* HfSnS₃ (Pnma), Ho-for-Sn substitution, growth conditions most conducive to defect formation: r²SCAN+rVV10 with HSE06 band edges defect formation energy at mid-gap 0.83 eV
* Ba₂Pd₄PtSb₃ (P-4m2): DFT (r2SCAN) unscreened Drude plasma energy 3.96 eV, smallest eigenvalue of the unscreened plasma frequency tensor 2.64 eV, energy of the lowest plasmon mode 11.92 eV, LSPR quality factor −ε′/ε″ (λ = 633 nm) 0.11, total solar absorptance of an opaque surface 46 %, luminous transmittance of a 10 nm thick film 40 %
* Nb₅Pt₄Cu (P4/mmm): DFT (r2SCAN) per-atom electron population of the occupied Nb(4d) states 4.3, barycentre of the filled part of the Nb 4d band referenced to the Fermi energy -2.46 eV, per-atom electron population of the occupied Pt(5d) states 8.8, barycentre of the filled part of the Pt 5d band referenced to the Fermi energy -4.18 eV, per-atom electron population of the occupied Cu(3d) states 9.6, barycentre of the filled part of the Cu 3d band referenced to the Fermi energy -3.45 eV
* BaMoO4 (I41/amd): DFT (r2SCAN) (remark: doubtful) hole conductivity effective mass (directional harmonic mean) 2.715 m_e
* Gd₂CuO₄ (I4/mmm), Cu 2p3/2 level: hybrid DFT (HSE06) binding energy below the valence band edge 929.78 eV
* ScSn (Cmcm): DFT (r2SCAN) G 32.9 GPa, Young's modulus (Y) 86.3 GPa, negative ratio of transverse to axial strain 0.31, density 5.72 g/cm^3, bulk modulus (K) 75.6 GPa, elastic anisotropy (universal index) 3.7
* orthorhombic W₂C(010) grown on cubic ScB₁₂(111): r²SCAN+rVV10 interfacial work of separation 5.38 J/m2, shortest nearest-neighbor distance across the interface 1.68 Å, work function difference (W₂C minus ScB₁₂) -0.807 eV
* BiMg₃₀VO₃₂ (P4/mmm): r²SCAN+U absolute local spin moment on V including SOC 2.23 μ_B
* BaY₂MgO₅ (Immm): DFT (r2SCAN) (remark: without LO-TO splitting) highest optical phonon frequency at Γ 827 cm^-1
* MnPd₃Au₂ (Cmmm): DFT (r2SCAN) imaginary part of the dielectric constant due to interband transitions at 0.5 eV 40, imaginary part of the dielectric constant due to interband transitions at 0.75 eV 22, imaginary part of the dielectric constant due to interband transitions at 1 eV 24, imaginary part of the dielectric constant due to interband transitions at 1.25 eV 25, imaginary part of the dielectric constant due to interband transitions at 1.5 eV 23, imaginary part of the dielectric constant due to interband transitions at 2 eV 19
* NpF4 (C2/c): DFT (r2SCAN) absolute local spin moment on Np including SOC 2.47 μ_B
* TiGe₂O₆ (C2/c), at 300 K: DFT (r2SCAN) lattice contribution to the thermal conductivity 3.4 W/(m·K), phonon thermal conductivity of the isotopically pure crystal 3.4 W/(m·K), lattice thermal conductivity κL for 100 nm grains 2.9 W/(m·K), thermal diffusivity of the lattice 1.5 mm²/s, isochoric heat capacity per unit volume 2.28 MJ/(m³ K), heat-capacity-weighted phonon–phonon linewidth in per cent of frequency 2.8
* SrGa2As2O7 (R32), Er on Sr's site: r²SCAN with HSE06 band edges (remark: The perfect crystal gains by a distortion that a defect or a carrier set off in another calculation, so it is probably unstable at 0 K, and these numbers are for the undistorted form) number of unpaired electrons outside 4f shells in charge state +1 0.00, number of unpaired electrons outside 4f shells in charge state 0 1, number of unpaired electrons outside 4f shells in charge state -1 0.00
* BaIrZn₃ (P4/nmm): DFT (r2SCAN) volume-normalized absorption cross section of a small nanosphere in water (400–700 nm) 13 μm²/μm³, volume-normalized absorption cross section of a small nanosphere in water (700–1350 nm) 18 μm²/μm³
* alpha-Sb₂Te₃, (01-111) facet, top layer Te (out of SbTe), then Sb (out of SbTe) and Te: r²SCAN+rVV10 γ_surf 0.31 J/m2
* PbGeP₂ (I-42d), on the lattice of CdGeP2: DFT-PBEsol lowest optical-branch frequency at the BZ center (negative for an imaginary mode) -104.0 cm^-1